Calculated properties

Cu2CdSiTe4 [Aem2]
functional: PBEsol+D3(BJ)
unit cell volume (Z = 4): 841.0 Å³

Ga2Te [Pm]
functional: r2SCAN+rVV10
conventional cell volume (12 atoms): 316.7 Å³
volume per atom: 26.39 Å³

C16H20F12O4 [P-1]
functional: r2SCAN+rVV10
unit-cell volume: 468.0 Å³
number of formula units Z: 1

Na2Ta4W5H11 [I4mm]
functional: DFT-r2SCAN
volume of the unit cell: 463.8 Å³
number of atoms in the cell: 44
volume per atom: 10.54 Å³

AlGeTe3 [P-31m]
functional: r2SCAN+D3(BJ)
cell volume V: 297.9 Å³
number of formula units Z: 2

body-centered cubic gold
functional: EAM (force field)
unit cell volume (2 atoms): 33.41 Å³

Sc2Si [Cmcm]
functional: OFR2
unit cell volume (12 atoms): 242.9 Å³

molybdenum tribromide [R-3c]
functional: r2SCAN+rVV10
remark: not the ground state
volume of the unit cell (hexagonal axes): 632.5 Å³
number of atoms in the cell: 24

BaTiH4 [R-3m]
functional: DFT-PBEsol
unit cell volume (hexagonal axes, 18 atoms): 201.8 Å³

copper(II) bromide [P-3m1]
functional: rev-vdW-DF2
cell volume: 69.68 Å³
number of atoms in the cell: 3

NbNi4Ga [C2/m]
functional: DFT-r2SCAN
volume of the conventional unit cell (Z = 2): 146.0 Å³

CaIn2As2 [R-3m]
functional: r2SCAN+rVV10
unit cell volume (hexagonal axes, 15 atoms): 397.7 Å³

Ga4TeSeS2 [Amm2]
functional: DFT-PBEsol
cell volume (32 atoms): 709.5 Å³

Ag2In2TeS3 [C2]
functional: MACE-MPA-0 (machine-learned potential)
conventional cell volume: 441.4 Å³
number of formula units Z: 2

CePuVN4 [P-1]
functional: DFT-r2SCAN
cell volume V: 353.1 Å³
number of formula units Z: 4

Sc2TaCo [Imm2]
functional: HSEsol
cell volume V (8 atoms): 141.1 Å³

zircon-type calcium chromate
functional: DFT-PBEsol
unit cell volume (Z = 4): 324.8 Å³

NaRh2O3(OH) [P21/m]
functional: DFT-r2SCAN
cell volume V (16 atoms): 159.8 Å³

Mn2Fe4Co [R3m]
functional: DFT-r2SCAN
unit cell volume (hexagonal axes, 21 atoms): 265.5 Å³

Pd2HgCu3 [P4/mmm]
functional: r2SCAN+SOC
volume of the unit cell (Z = 1): 84.44 Å³
volume per atom: 14.07 Å³

BaSrCuAs2 [Cmc21]
functional: DFT-PBEsol
unit cell volume (20 atoms): 539.9 Å³
volume per atom: 26.99 Å³

Pb4Hg2SeTe5 [Cm]
functional: MACE-MPA-0 (machine-learned potential)
unit cell volume: 941.2 Å³
number of formula units Z: 2

PbBr2 [P42/mnm]
functional: PET-OMAD-S (machine-learned potential)
volume of the conventional unit cell: 224.8 Å³
number of atoms in the cell: 6
volume per atom: 37.46 Å³

L21 Co2FeSi
functional: r2SCAN0
volume of the conventional unit cell (16 atoms): 175.0 Å³

Ru2P2Se [P21/c]
functional: r2SCAN+rVV10
unit cell volume (Z = 8): 608.8 Å³

AuCu5Sn6 [P-3m1]
functional: PET-OMAD-S (machine-learned potential)
conventional cell volume (12 atoms): 227.1 Å³

ZrNbN2 [P4/mmm]
functional: DFT-PBEsol
volume of the conventional unit cell (Z = 1): 44.25 Å³

Nb2AgCl12 [P-1]
functional: r2SCAN+D3(BJ)
unit cell volume (Z = 1): 378.0 Å³

ZrPdAuIn [F-43m]
functional: r2SCAN-L
unit cell volume (16 atoms): 302.2 Å³
volume per atom: 18.89 Å³

CuGa [Cmcm]
functional: r2SCAN+rVV10
unit cell volume: 109.0 Å³
number of formula units Z: 4

BaAl2 [Imma]
functional: DFT-r2SCAN
cell volume V (Z = 4): 326.3 Å³

Cs2SnCl2Br2 [I4/mmm]
functional: DFT-PBEsol
cell volume (Z = 2): 541.7 Å³